Calculated properties

According to r2SCAN, monoclinic Zr4GaGe3 [Pm, #6] has a compression modulus of 130 GPa.
According to HSE06, Ca4P6N12S [I-43m] has an electronic dielectric constant of 3.64, an index of refraction of 1.91, a Δn of 0.000, a sub-bandgap reflectance of 0.097 and an αe of 36.3 Å³ per formula unit.
According to r2SCAN+rVV10, defect chalcopyrite HgIn2Se4 has an elastic modulus c16 of 0.5 GPa.
According to r2SCAN+rVV10, tetragonal Ag2MnSiSe4 [I-42m, #121] has an electric field gradient Vzz at Ag of -4.97 ×10²¹ V/m², an asymmetry parameter of the electric field gradient at Ag of 0.01, an electric field gradient Vzz at Mn of 4.29 ×10²¹ V/m², an asymmetry parameter of the electric field gradient at Mn of 0.00, a Mn quadrupolar coupling constant CQ (absolute value) of 34.2 MHz and a frequency of the uppermost Mn NQR line of 10.3 MHz.
At the r2SCAN with HSE06 band edges level, sulfur incorporated on the nitrogen sublattice in orthorhombic Rb2Pt(CN)4 [Imma, #74] (site 8g at 0.25 0.53 0.25) shows an unpaired electron count at charge +1 of 0.00 and an unpaired electron count at charge 0 of 1.
According to r2SCAN with spin–orbit coupling, cubic RaSrCaMoO6 [F-43m, #216] has a valence-band spin-orbit splitting ΔSO of 0.018 eV, a hole-band spin splitting of 0.00 meV and a conduction-electron spin splitting of 0.00 meV.
According to HSE12, wurtzite InSb (+3% shear strain between [0001] and [1-100]) has a calculated band gap of 0.58 eV. Measurements on unstrained InSb (sphalerite, F-43m) find a band gap of 0.18 eV (at Γ).
At the r2SCAN+rVV10 level, P63/mmc Ti2AlN(0001) on P63/mmc RhTe(10-10) shows a work of separation of 3.95 J/m^2, a minimum interfacial distance of 2.54 Å and a work function difference (Ti2AlN minus RhTe) of 0.08 eV.
According to r2SCAN shifted to the HSE06 gap, trigonal Ba3Cr2H12 [P-3m1, #164] has a long-wavelength index of refraction of 1.88, an electronic dielectric constant of 3.55, a refractive index at 589 nm of 1.93, a double refraction at long wavelengths of 0.011, a Δn(589 nm) of 0.011 and a V-number of 26.
At the r2SCAN level, monoclinic CrAs2 [C2/m, #12] shows a ρλ along the worst axis of 65.8 ×10⁻¹⁶ Ω m².
At the r2SCAN level, monoclinic Ga6SbAs5 [Cm, #8] shows a formation enthalpy of -0.27 eV per atom.
According to r2SCAN with spin–orbit coupling, free holes in monoclinic In2Te5 [C2/m, #12] (remark: The undoped crystal's own electrons and holes change the coefficient by 10 μV/K or more up to 10¹⁹ per cm³ at 900 K, and the second set's often at heavier doping and lower temperature too. Those values hang on the gap, and on giving electrons and holes the same relaxation time. r2SCAN usually makes a gap too narrow) has a (S²σ/τ)_max at room temperature of 14 ×10¹⁰ W/(m K² s), a (S²σ/τ)_max at T = 600 K of 31 ×10¹⁰ W/(m K² s) and a (S²σ/τ)_max at T = 900 K of 45 ×10¹⁰ W/(m K² s).
According to the study of a defect in DD-RSH-CAM (with r2SCAN's lattice and size correction), vanadium incorporated on the scandium sublattice in wolframite-type ScTaO4 [P2/c, #13] has a donor level below the CBM (DD-RSH-CAM) of 4.61 eV, a DD-RSH-CAM acceptor ionisation energy of the defect, measured from the valence band edge of 4.96 eV and a distance of the deepest charge transition level from the closer band edge, calculated with DD-RSH-CAM of 2.47 eV.
According to r2SCAN+rVV10, orthorhombic La2AgGaTe5 [Cmc21, #36] has a formation enthalpy of -1.14 eV per atom.
According to r2SCAN with spin–orbit coupling, conduction-band electrons in monoclinic CaZnAs [C2/m, #12] (remark: The undoped crystal's own electrons and holes change the coefficient by 10 μV/K or more up to 10¹⁸ per cm³ at 600 K and up to 10¹⁹ at 900 K, and the second set's often at heavier doping and lower temperature too. Those values hang on the gap, and on giving electrons and holes the same relaxation time. r2SCAN usually makes a gap too narrow. HSE06 gives these bands a gap of 0.77 eV) has a (S²σ/τ)_max at room temperature of 16 ×10¹⁰ W/(m K² s), a (S²σ/τ)_max at T = 600 K of 45 ×10¹⁰ W/(m K² s) and a (S²σ/τ)_max at T = 900 K of 76 ×10¹⁰ W/(m K² s).
At the r2SCAN+rVV10 level, In3Sn4Te8 [C2/m] shows a ρλ along the worst axis of 43.2 ×10⁻¹⁶ Ω m².